DFT results

r2SCAN with HSE06 band edges predicts that the interface between WNi₄ and Si(111) (remark: this method failed its lab check) has an electron barrier of 0.58 eV and a hole barrier of 0.54 eV.
r2SCAN+rVV10 predicts that strontium zirconium trioxide (Pnma) has an energy of formation of -3.65 eV/atom. In the lab, it shows a formation enthalpy of -1767.3 kJ/mol (298 K).
r2SCAN predicts that Mg3NiCu2 (Cmmm) has a states at the Fermi level per eV per atom of its element (Ni 3d) of 0.63 and a states at the Fermi level per eV per atom of its element (Cu 3d) of 0.061.
r2SCAN gives Cu₂Ta₄O₁₁ (C2/c) an electron Frohlich coupling of 3.04, an electron polaron binding of 193 meV, an electron polaron mass of 2.8 m_e, a hole Frohlich coupling of 2.98, a hole polaron binding of 188 meV and a hole polaron mass of 2.7 m_e.
r2SCAN gives Sr2SnN2 (Cmce) a rms displacement along one axis at 298 K (Sr) of 0.088 Å, a rms displacement along one axis at 298 K (Sn) of 0.081 Å and a rms displacement along one axis at 298 K (N) of 0.092 Å.
r2SCAN gives VMo₃ (Fm3̄m) a unscreened plasma energy of free electrons of 7.49 eV, a lowest plasmon of 11.18 eV, a plasmonic quality −ε1/ε2 at 633 nm of 0.04, a sunlight absorbed by an opaque piece of 34 %, a daylight through a 10 nm film of 15 % and a mean interband ε2 from 800 to 2500 nm of 37.
r2SCAN predicts that KGdO₂ (R3̄m) has a distance to the next valence band of its spin of 0.00 eV.
r2SCAN gives the scandium digermanide (101) surface (Cmcm) a surface energy of 1.10 J/m2.
PBEsol predicts that ordered SnCdSTe₀.₇₅Se₀.₂₅ (Fmm2) has a density of states within about 0.4 eV of the Fermi level of 0.179 states/eV per atom.
r2SCAN predicts that LaRhZn (P6̄2m) has a plasma frequency of 3.42 eV, a rms Fermi velocity of 4.56 ×10⁵ m/s, a resistivity times mean free path of 20.7 ×10⁻¹⁶ Ω m², a lowest plasma frequency of 3.29 eV, a highest plasma frequency of 3.68 eV and a resistivity times mean free path along best axis of 18.9 ×10⁻¹⁶ Ω m².
perturbation theory (r2SCAN) gives gallium sesquiselenide (C2/m) (temperature: 900, bands: hse06, carriers: holes, doping: 19) an electronic permittivity, as AMSET was given it of 6.1.
r2SCAN with HSE06 band edges predicts that a native O interstitial in BaAl₂(P₂O₇)₂ (P1̄) (in the growth that favours it most) has a formation energy with Fermi level at valence band top (charge +1) of 1.91 eV, a formation energy with Fermi level at valence band top (charge -1) of 5.45 eV and a formation energy with Fermi level at valence band top (charge -2) of 9.28 eV.
HSE06 gives TaMo4 (R-3m) a lowest optical phonon at the zone centre (negative if imaginary) of 185.8 cm⁻¹.
PBEsol gives AuCd-type MoPt a density of states within about 0.4 eV of the Fermi level of 0.684 states/eV per atom.
r2SCAN predicts that ruthenium monosilicide (Pnma) has a permittivity at 633 nm (ε1) of 8.3 and a permittivity at 633 nm (ε2) of 16.
HSE06 gives Mg at an interstitial site in amorphous La₀.₁₈₁₈Si₀.₁₈₁₈O₀.₆₃₆₄ (remark: this method missed its lab check; a learned potential made the glass) a standard deviation over sites of the vertical level above valence band (charge +1 to +2) of 0.28 eV and a standard deviation over sites of the vertical level above valence band (charge 0 to +1) of 0.99 eV.
r2SCAN+rVV10 and r2SCAN gives ZrSeS (P3m1) a strongest Raman line of 234 cm-1, a strongest Raman line percent of area of 79, a strongest Raman line efficiency of 9200 ×10⁻⁹ per cm per sr, a total Raman efficiency of 12000 ×10⁻⁹ per cm per sr and a mean electronic permittivity of 9.52.
r2SCAN predicts that a neutral vacant Fe site in FePd₃ (I4/mmm) has a change of the net moment by a vacancy of -3.13 μB.
r2SCAN+rVV10 gives NbSeS (P-6m2) an absorption of a small sphere in water (400 to 700 nm) of 6.6 μm²/μm³ and an absorption of a small sphere in water (700 to 1350 nm) of 3.8 μm²/μm³.
MACE-MPA-0 (machine-learned potential) predicts that TaPt₂Ni (I4̄m2) has an energy of formation of -0.60 eV/atom.
r2SCAN predicts that AgCrSnSe3 (Cmcm) has an energy of formation of -0.49 eV/atom.
PBEsol gives Rh5Pt3 (I-4m2) a computed band gap of 0.00 eV.
r2SCAN predicts that Mg₃Pt (P6₃/mmc) has a bulk modulus of 77 GPa.
r2SCAN gives SrIr₆Ge₃Si (P6̄m2) an interband ε2 (3 eV) of 16 and an interband ε2 (5 eV) of 10.